Computed values

Task: estimate the GAM result for C$_4$H$_{12}$As$_{10}$S$_8$ in P$\bar{1}$, No. 2 (at p = 2 GPa).
Answer: theoretical E$_{gap}$ 1.14 eV